Computed values

CuPd$_2$F$_6$ (copper palladium fluoride) (Pbca, orthorhombic) by DFT-r2SCAN → atomic volume 11.9 Å^3/atom
Li$_3$LaAs$_2$ (lithium lanthanum arsenide) (P$\bar{3}$m1, trigonal) by DFT-HSE06 → atomic volume 19.1 Å^3/atom
Ca-Co-Zn compound CaCoZn$_3$ (Cmcm, orthorhombic) by DFT-r2SCAN → bulk modulus 69 GPa
crystalline Y/a-ZrO$_2$ interface, with 4.5 interfacial O atoms per nm² by DFT-r2SCAN (remark: a learned potential made the glass; this method failed its lab check) → effective metal work function 3.314 eV
Fr$_2$NaAmCl$_6$ (francium sodium americium chloride) (Fm$\bar{3}$m, cubic) by r²SCAN+rVV10 → Am local moment 5.71 μ_B
CaV$_4$O$_9$ (calcium vanadium oxide) (P4/n, tetragonal) by r²SCAN+U → electric field gradient V$_{zz}$ at Ca 1.85 ×10²¹ V/m², EFG asymmetry (Ca) 0.00, Ca NQCC (absolute value) 1.83 MHz, Ca NQR frequency ν$_{NQR}$ (highest line) 0.392 MHz, electric field gradient V$_{zz}$ at V 6.92 ×10²¹ V/m², EFG asymmetry (V) 0.57
Mg-Pd-Au compound Mg$_2$Pd$_2$Au$_7$ (Immm, orthorhombic) by DFT-r2SCAN → electric field gradient V$_{zz}$ at Mg 0.72 ×10²¹ V/m², EFG asymmetry (Mg) 0.34, Mg NQCC (absolute value) 3.45 MHz, Mg NQR frequency ν$_{NQR}$ (highest line) 1.01 MHz, electric field gradient V$_{zz}$ at Pd 3.92 ×10²¹ V/m², EFG asymmetry (Pd) 0.58
Ba$_2$Se (barium selenide) (P$\bar{3}$m1, trigonal) by r²SCAN+rVV10 → layer strain upon isolation from the bulk -3.2 %, bulk interlayer spacing 7.82 Å, shortest interlayer contact 4.80 Å
Tl$_2$PbI$_4$ (thallium lead iodide) (C2/m, monoclinic) by DFT-HSE06 → calculated bandgap energy 2.32 eV
BaCrAsO$_6$ (P312, trigonal), temperature: 300 K by r²SCAN+U → median phonon MFP for thermal transport 19 nm, thermal-conductivity-weighted median phonon group velocity 2.9 km s⁻¹, median τ$_{ph}$ (heat carriers) 8.0 ps
C$_4$H$_8$CuN$_2$O$_6$ (P2$_1$/c, monoclinic) by r²SCAN+rVV10 → bulk modulus 20 GPa
K$_3$Sr$_2$TaO$_6$ (potassium strontium tantalum oxide) (C2/m, monoclinic) by DFT-r2SCAN → electric field gradient V$_{zz}$ at Sr 9.68 ×10²¹ V/m², EFG asymmetry (Sr) 0.05, Sr NQCC (absolute value) 71.4 MHz, Sr NQR frequency ν$_{NQR}$ (highest line) 11.9 MHz, electric field gradient V$_{zz}$ at Ta 4.46 ×10²¹ V/m², EFG asymmetry (Ta) 0.28